Calculated properties

Formula; Symmetry; Case; Theory; Remark; Result; measured
Co1 Cu1 Fe2 Pt4 (102) surface; P4mm; -; DFT (r2SCAN); -; surface formation energy 2.05 J/m^2; -
As1 Ge2 Rh3 Sc3; P-62m; -; DFT (r2SCAN); -; absorptive part ε_2 of the interband dielectric function averaged from 800 to 2500 nm 22; -
RbDy(SeO4)2; P-3; -; r2SCAN shifted to the HSE06 gap; -; "long-wavelength index of refraction 1.62; high-frequency dielectric constant 2.62; refractive index n (λ = 589 nm) 1.64; long-wavelength refractive-index anisotropy 0.025; refractive-index anisotropy at 589 nm 0.026; reciprocal dispersive power 55"; -
Ag3 Na3 Sb2; R-3m; -; r2SCAN+rVV10; -; "convex hull distance ΔE_hull 19 meV atom⁻¹; E_coh per atom 2.61 eV per atom; mass per unit volume 5.22 g cm⁻³; SOC-corrected formation energy -0.300 eV per atom"; -
3R-CuRhO2; -; -; r2SCAN+U; -; net magnetization 0.00 μB/atom; -
karrooite (MgTi2O5); Cmcm; O monovacancy, 8f lattice site located at 0, 0.05, 0.11; r2SCAN with HSE06 band edges; further charges may be stable; "transition level ε(2+/+) measured from the VBM 3.70 eV; transition level ε(2+/+) measured down from the CBM 0.79 eV"; -
full-Heusler Co2ZrGa; Fm-3m; -; DFT (r2SCAN); -; density of states at the Fermi level 0.25 per eV per atom; -
Hf1 Pd12 Sn3; P4/mmm; -; DFT (r2SCAN); -; "electric field gradient V_zz at Hf 1.54 ×10²¹ V/m²; EFG asymmetry parameter η at the Hf site 0.00; magnitude of e²qQ/h at the Hf site 125 MHz; highest NQR transition frequency for Hf 26.9 MHz"; -
ordered Zr0.5Ti2.5GaN; Amm2; -; PET-MAD-S 1.6 (machine-learned potential); -; frequency of the lowest Γ-point optical mode (negative values denote imaginary frequencies) 121.5 cm-1; -
Ca2 Np1 O5; Cmcm; -; DFT (r2SCAN); -; energy separation to the next valence band of the same spin 0.76 eV; -
platinum dioxide (010) (Pnnm) grown on Bi4Te3(10-14) (R-3m); -; -; r2SCAN+rVV10; -; "W_sep 2.09 J/m^2; shortest nearest-neighbour distance across the interface 2.20 Å; interface dipole potential 3.19 eV"; -
C3 Cr1 Mo1 W1; P-6; -; PET-OMat-S (machine-learned potential); -; compression modulus 339 GPa; -
Nb2 Ni4 Zn3; P-3m1; -; DFT (r2SCAN); -; "Re(ε) at 633 nm 7.6; imaginary part of the dielectric function at 633 nm 26"; -
Ag2 Cu1 F6 Mg1; P21/c; -; r2SCAN+U; -; "maximum local spin magnetic moment μ_spin within a sphere 0.82 μB; average spin splitting within 1 eV below the valence band maximum 0.003 eV; mean spin splitting ⟨ΔE_s⟩ of the empty bands (lowest 1 eV) 0.00 eV; total energy of the lowest non-AM ordering minus that of the lowest AM ordering 0.1 meV per magnetic atom"; -
Cu3 La6 O16 Sr2 Ti1; Cmmm; -; hybrid DFT (HSE06); -; largest absolute integrated magnetization in any Cu atomic sphere 0.71 μB; -
Br3 Ge1 Rb1; R3m; -; r2SCAN+rVV10; -; "in-plane (ab) electron effective mass 0.35 m_0; electron effective mass along c 0.22 m_0"; -
Ir3 La8 Pt2; P-1; -; DFT (r2SCAN); metallic, and in good metals electrons carry most of the heat; "B/G ratio 3.44; longitudinal wave speed c_L 2.36 km/s; S-wave velocity V_S 1.08 km/s; mean acoustic wave velocity 1.22 km/s; Debye temperature θ_D 116 K; glass limit of κ_lat 0.26 W/(m·K)"; -
zinc blende AlN; -; C-on-N substitution, in the growth limit that most favours this defect; r2SCAN with HSE06 band edges; -; "formation energy (charge 0, Fermi level at VBM) 2.24 eV; formation energy (charge -1, Fermi level at VBM) 4.33 eV"; -
TaW2Ti4Cu2; C2/m; -; DFT-PBEsol; -; E_f 0.06 eV per atom; -
Cr1 H6 Na1 Sr1; F-43m; -; DFT (r2SCAN); -; average spin moment per Cr atom including induced moments 3 μB; -
Pr2Mn3Sb4S12; P-1; -; DFT (r2SCAN); -; "electron effective mass m_e* at 10° from a 0.45 m_0; electron effective mass m* along a direction tilted 14° from the reciprocal axis b* 0.68 m_0; electron effective mass at 6° from c* 1.0 m_0"; -
Al3 Pd2 Ti3; Immm; -; DFT (r2SCAN); -; "volume magnetization μ_0M 0.19 T; spin polarization at the Fermi level 2 %"; -
Ca2 Ir4 Si3 Zn1; P-4m2; -; DFT (r2SCAN); -; "elastic shear modulus 58.7 GPa; Young's modulus 157 GPa; Poisson coefficient 0.34; mass per unit volume 9.83 g cm⁻³; K 162 GPa; elastic anisotropy index Aᵁ 0.16"; -
bixbyite In2O3; Ia-3; -; HSEsol; -; ε(0) 10.1; -
Bi1 In4 Sb3; I4mm; 2 GPa; MACE-MPA-0 (machine-learned potential); -; frequency of the lowest Γ-point optical mode (negative values denote imaginary frequencies) 31.14 cm-1; -
CaIrSn; P4/nmm; -; DFT (r2SCAN); -; frequency of the lowest Γ-point optical mode (negative values denote imaginary frequencies) 87.19 cm-1; -
Al1 Ca1 Ge2 Pd1; I-4m2; -; DFT (r2SCAN); -; "volume-normalized absorption cross section of a small nanosphere in water (400–700 nm) 12 μm²/μm³; volume-normalized absorption cross section of a small nanosphere in water (700–1350 nm) 7.5 μm²/μm³"; -
Ag1 Au3 Ca2 Ga4; P-4m2; -; DFT (r2SCAN); -; "Im ε_inter at ħω = 0.5 eV 118; Im ε_inter at ħω = 0.75 eV 56; Im ε_inter at ħω = 1 eV 30; Im ε_inter at ħω = 1.25 eV 22; Im ε_inter at ħω = 1.5 eV 17; Im ε_inter at ħω = 2 eV 18"; -
Sc3In2Al2N7; R-3m; -; PET-OMat-S (machine-learned potential); -; frequency of the lowest Γ-point optical mode (negative values denote imaginary frequencies) 71.70 cm-1; -
Er1 Na1 Te2; R-3m; -; DFT-PBEsol; -; E_f -1.23 eV per atom; -
Pd1 Rh3 Sc4; R-3m; -; DFT (r2SCAN); -; "Sc 3d PDOS at E_F (states/eV/Sc atom) 0.44; Rh 4d PDOS at E_F (states/eV/Rh atom) 0.41; Pd 4d PDOS at E_F (states/eV/Pd atom) 0.38"; -
Nb2 O5; P1; -; DFT (r2SCAN); -; "convex hull distance ΔE_hull 0.0 meV atom⁻¹; E_coh per atom 6.75 eV per atom; mass per unit volume 4.46 g cm⁻³"; Nb2 O5 (phase not stated): cohesive energy = 6.85 eV per atom (atomization enthalpy at 298 K, from measured heats, thermochemical cycle), density = 4.5 g/cm³